DFT results

Hg$_5$Cd$_{12}$GeSe$_6$S$_{12}$ (No. 8) by r2SCAN+rVV10 → cell volume (72 atoms) 1895 Å³
ZnPb2Sn2Te5 (Cm) by PET-OMAD-S (machine-learned potential) → cell volume V 639.3 Å³, number of formula units Z 2, volume per atom 31.97 Å³
Ni$_2$AuIn (No. 123) by GGA-PBEsol → cell volume V 56.84 Å³, number of formula units Z 1
Ti$_3$W$_3$Al$_2$C$_4$ (No. 164) by LDA → unit cell volume (12 atoms) 142.9 Å³, volume per atom 11.91 Å³
Ti$_2$NbB$_4$ (No. 71) by r²SCAN → volume of the unit cell (14 atoms) 139.0 Å³, volume per atom 9.930 Å³
PtZnGa (No. 131) by r²SCAN → unit-cell volume (Z = 2) 103.5 Å³
Zn6SSe2Te3 (Pmm2) by Stillinger-Weber (force field) → conventional cell volume (12 atoms) 302.0 Å³
cubic Sr$_2$Si by GGA-PBEsol → volume of the conventional unit cell 430.0 Å³, number of formula units Z 4
Sr$_2$Sb$_2$O$_4$BrCl (No. 6) by HSE06 → volume of the unit cell 221.4 Å³, number of formula units Z 1
CuAl5 (Cmcm) by r²SCAN → unit cell volume (Z = 4) 382.3 Å³
CuPt-ordered In$_2$AsSb (No. 160) by GGA-PBEsol → unit-cell volume (hexagonal axes) 377.0 Å³, number of formula units Z 3
PdAl (R-3m) by r²SCAN → unit-cell volume (hexagonal axes, Z = 3) 85.27 Å³
PdZn8 (I4/mmm) by r²SCAN → cell volume (Z = 2) 250.0 Å³, volume per atom 13.89 Å³
Li$_4$Ge$_7$O$_{16}$ (No. 166) by r²SCAN → conventional cell volume (hexagonal axes, 81 atoms) 809.2 Å³, volume per atom 9.990 Å³
Zr4NiP (P4/mcc) by r²SCAN → cell volume 222.6 Å³, number of atoms in the cell 12, volume per atom 18.55 Å³
WNb$_2$SnS$_8$ (No. 12) by GFN1-xTB (tight binding) → unit-cell volume (Z = 2) 418.3 Å³
ScLaO$_3$ (No. 161) by SevenNet-0 (machine-learned potential) → unit cell volume (hexagonal axes, 30 atoms) 414.3 Å³
Ni$_8$Sn$_3$ (No. 12) by SevenNet-0 (machine-learned potential) → volume of the conventional unit cell 290.9 Å³, number of formula units Z 2, volume per atom 13.22 Å³
Ti$_3$Rh$_2$CoAl$_3$ (No. 189) by optB88-vdW → cell volume 132.4 Å³, number of atoms in the cell 9
RuSn$_6$Bi$_2$ (No. 189) by r2SCAN+rVV10 → conventional cell volume (Z = 1) 237.0 Å³
Sn5PTe4 (Imm2) by r2SCAN+rVV10 → volume of the conventional unit cell 598.0 Å³, number of formula units Z 2, volume per atom 29.90 Å³
SrMgCuAs$_2$ (No. 156) by MACE-MPA-0 (machine-learned potential) → volume of the conventional unit cell 117.3 Å³, number of atoms in the cell 5, volume per atom 23.45 Å³
Fe$_3$NiP$_4$ (No. 6) by GGA-PBEsol → unit-cell volume 89.26 Å³, number of atoms in the cell 8, volume per atom 11.16 Å³
Sr$_2$TiPd$_3$As$_4$ (No. 115) by r²SCAN → cell volume V 202.5 Å³, number of atoms in the cell 10, volume per atom 20.25 Å³